DFT results

HSE06 + SOC run on BaLaCuSe3 (Cmcm) finished: Seebeck coefficient S (undoped, DOS scattering, 900 K) = -900 μV K⁻¹
HSE run on CaBiTaO6 (P-31c) finished: calculated E_g (direct) = 3.29 eV, calculated band-gap energy (incl. SOC) = 3.20 eV, calculated direct gap E_g,dir with spin-orbit coupling included = 3.31 eV